Calculated properties

- monoclinic DyLa2Cs3Te6 [C2/m]: r²SCAN+rVV10 electron effective mass m* 0.53 m_0
- tetragonal InPO4 [I41/amd]: GGA-PBEsol electron effective mass m* 0.34 m_0
- H2MgF4 [C2/m]: rev-vdW-DF2 electron effective mass m* 0.53 m_0
- rhombohedral Y2CaK7B15O30 [R32]: r²SCAN electron effective mass m* 0.65 m_0
- orthorhombic InAg2F5 [Immm]: optPBE-vdW electron effective mass m* 0.47 m_0
- monoclinic Rb2Sn2NH3 [P21/c]: r²SCAN+rVV10 electron effective mass m* 0.40 m_0
- monoclinic LiAuCs4As2 [C2/m]: r²SCAN (remark: doubtful) electron effective mass m* 0.44 m_0
- CsTiVBr6 [C2]: r²SCAN+U+rVV10 electron effective mass m* 30.00 m_0
- Pb4SnS4Se [R-3m]: r²SCAN (remark: doubtful) electron effective mass m* 0.15 m_0
- monoclinic C4H17B11 [P21/m]: r²SCAN+rVV10 electron effective mass m* 4.20 m_0
- Sr2ZrTiO6 [Fm-3m]: r²SCAN electron effective mass m* 0.73 m_0
- Ag2TlPBr6 [R-3]: r²SCAN (remark: doubtful) electron effective mass m* 0.65 m_0